r²SCAN with spin–orbit coupling gives B2 iron monosilicide (remark: The undoped crystal's own electrons and holes change the coefficient by 10 μV/K or more up to 10²¹ per cm³ at 300 K, up to 10²¹ at 600 K and up to 10²¹ at 900 K, and the second set's often at heavier doping and lower temperature too. Those values hang on the overlap, and on giving electrons and holes the same relaxation time) an intrinsic S at T = 300 K (DOS scattering model) of 41 μV K⁻¹, an intrinsic S at T = 600 K (DOS scattering model) of 54 μV K⁻¹ and an intrinsic S at T = 900 K (DOS scattering model) of 58 μV K⁻¹.
r²SCAN with spin–orbit coupling predicts that MgGaAlTe4 (I-4, No. 82) has an intrinsic S at T = 900 K (DOS scattering model) of -765 μV K⁻¹.
r²SCAN with spin–orbit coupling predicts that ordered Ga0.5Al0.5Sb (P-4m2, No. 115) (remark: The undoped crystal's own electrons and holes change the coefficient by 10 μV/K or more up to 10¹⁸ per cm³ at 600 K and up to 10¹⁹ at 900 K, and the second set's often at heavier doping and lower temperature too. Those values hang on the gap, and on giving electrons and holes the same relaxation time. r2SCAN usually makes a gap too narrow. HSE06 gives these bands a gap of 0.86 eV) has an intrinsic S at T = 300 K (DOS scattering model) of -774 μV K⁻¹, an intrinsic S at T = 600 K (DOS scattering model) of -418 μV K⁻¹ and an intrinsic S at T = 900 K (DOS scattering model) of -284 μV K⁻¹.
r²SCAN with spin–orbit coupling gives Ge4SiS6 (Cc, No. 9) an intrinsic S at T = 900 K (DOS scattering model) of -427 μV K⁻¹.
r²SCAN with spin–orbit coupling predicts that Ag2PO3F (silver monofluorophosphate) (C2/c, No. 15) (remark: The undoped crystal's own electrons and holes change the coefficient by 10 μV/K or more up to 10¹⁸ per cm³ at 900 K, and the second set's often at heavier doping and lower temperature too. Those values hang on the gap, and on giving electrons and holes the same relaxation time. r2SCAN usually makes a gap too narrow. HSE06 gives these bands a gap of 2.65 eV; The holes are so heavy that they may hop rather than move in bands, which the calculation assumes) has an intrinsic S at T = 900 K (DOS scattering model) of -724 μV K⁻¹.
HSE06 with spin–orbit coupling predicts that ordered In0.25Al0.75Sb (P-43m, No. 215) has an intrinsic S at T = 600 K (DOS scattering model) of -454 μV K⁻¹ and an intrinsic S at T = 900 K (DOS scattering model) of -188 μV K⁻¹.
r²SCAN with spin–orbit coupling gives Zn2PdO4 (Imma, No. 74) (remark: The undoped crystal's own electrons and holes change the coefficient by 10 μV/K or more up to 10¹⁸ per cm³ at 300 K, up to 10²⁰ at 600 K and up to 10²⁰ at 900 K, and the second set's often at heavier doping and lower temperature too. Those values, of which some even have their sign reversed, hang on the gap, and on giving electrons and holes the same relaxation time. r2SCAN usually makes a gap too narrow. HSE06 gives these bands a gap of 1.53 eV) an intrinsic S at T = 300 K (DOS scattering model) of -429 μV K⁻¹, an intrinsic S at T = 600 K (DOS scattering model) of -208 μV K⁻¹ and an intrinsic S at T = 900 K (DOS scattering model) of -129 μV K⁻¹.
HSE06 with spin–orbit coupling gives Cu2MgSiTe3S (Cm, No. 8) an intrinsic S at T = 900 K (DOS scattering model) of -453 μV K⁻¹.
HSE06 with spin–orbit coupling gives ordered Hf0.25Zr0.75S2 (R-3m, No. 166) an intrinsic S at T = 900 K (DOS scattering model) of -429 μV K⁻¹.
r²SCAN with spin–orbit coupling predicts that Ag2CdGeS4 (Pmn21, No. 31) (remark: The undoped crystal's own electrons and holes change the coefficient by 10 μV/K or more up to 10¹⁸ per cm³ at 900 K, and the second set's often at heavier doping and lower temperature too. Those values hang on the gap, and on giving electrons and holes the same relaxation time. r2SCAN usually makes a gap too narrow. HSE06 gives these bands a gap of 1.75 eV) has an intrinsic S at T = 600 K (DOS scattering model) of -891 μV K⁻¹ and an intrinsic S at T = 900 K (DOS scattering model) of -586 μV K⁻¹.
r²SCAN with spin–orbit coupling predicts that Y4MgSe7 (Cm, No. 8) (remark: The undoped crystal's own electrons and holes change the coefficient by 10 μV/K or more up to 10¹⁸ per cm³ at 900 K, and the second set's often at heavier doping and lower temperature too. Those values hang on the gap, and on giving electrons and holes the same relaxation time. r2SCAN usually makes a gap too narrow. HSE06 gives these bands a gap of 1.31 eV) has an intrinsic S at T = 600 K (DOS scattering model) of -39 μV K⁻¹ and an intrinsic S at T = 900 K (DOS scattering model) of -110 μV K⁻¹.
r²SCAN with spin–orbit coupling predicts that WTe2 (R3m) (remark: The undoped crystal's own electrons and holes change the coefficient by 10 μV/K or more up to 10¹⁹ per cm³ at 900 K, and the second set's often at heavier doping and lower temperature too. Those values hang on the gap, and on giving electrons and holes the same relaxation time. r2SCAN usually makes a gap too narrow. HSE06 gives these bands a gap of 0.96 eV) has an intrinsic S at T = 600 K (DOS scattering model) of 130 μV K⁻¹ and an intrinsic S at T = 900 K (DOS scattering model) of 98 μV K⁻¹.